Co4 Hf1 Si4 Zr1 in Cmmm; PET-OMat-S (machine-learned potential); cell volume (20 atoms): 269.2 Å³
Ba1 Pd5 in F$\bar{4}$3m; GGA-PBEsol; cell volume (Z = 4): 435.5 Å³; volume per atom: 18.15 Å³
Ag1 Al4 in P$\bar{6}$m2; GGA-PBEsol; cell volume (Z = 2): 163.7 Å³; volume per atom: 16.37 Å³
Cd2 In2 Li2 Se1 Te5 in P1; r²SCAN; cell volume: 392.1 Å³; number of formula units Z: 1
In2 Sb1 Sc1 Te6 in Pm; r2SCAN+rVV10; cell volume: 341.0 Å³; number of formula units Z: 1; volume per atom: 34.10 Å³
S2 Sb2 Te1 in Pnma; r2SCAN+rVV10; cell volume (Z = 4): 552.2 Å³; volume per atom: 27.61 Å³
Hf1 I2 N2 Zr1 in Pmm2; r2SCAN+rVV10; cell volume: 143.9 Å³; number of formula units Z: 1
Al2InGa3As6 in P31m; GFN1-xTB (tight binding); cell volume (12 atoms): 279.0 Å³
MgBeSi2As4 in I-4; r²SCAN; cell volume: 338.4 Å³; number of atoms in the cell: 16
Al1 Cu1 Se2 in P4$_{2}$/m; PET-MAD-S 1.6 (machine-learned potential); cell volume: 208.3 Å³; number of atoms in the cell: 8
Ba1 Br6 La1 Na1 in P3; MACE-MPA-0 (machine-learned potential); cell volume (Z = 1): 281.9 Å³; volume per atom: 31.32 Å³
Cu1 Pd4 in Fmmm; PET-OMAD-S (machine-learned potential); cell volume (Z = 4): 278.5 Å³
F6 Lu1 Rb1 Zn1 in Imma; PBE0; cell volume: 666.4 Å³; number of atoms in the cell: 36
Cd1 Pb3 Se2 Sn2 Te4 in Cmmm; GGA-PBEsol; cell volume: 721.6 Å³; number of atoms in the cell: 24
InSnF3 in R-3; optB86b-vdW; cell volume (hexagonal axes): 652.8 Å³; number of atoms in the cell: 30
Ge1 Pt3 in Imma; HSE; cell volume: 242.9 Å³; number of formula units Z: 4